Q: What does PBE give for TiCo2Mn [Fm-3m]?
A: The total magnetic moment per formula unit is 4.95 μB.

Task: estimate the PBEsol result for PdNi [P-3m1] (remark: another spin order may be lower).
Answer: total magnetic moment per formula unit 0.99 μB

Q: What does r2SCAN give for U2O2Cl5 [Cmmm]?
A: The total magnetic moment per formula unit is 3.00 μB.

Q: What does PBE give for SnTe2S6 [P-31m]?
A: The total magnetic moment per formula unit is 0.00 μB.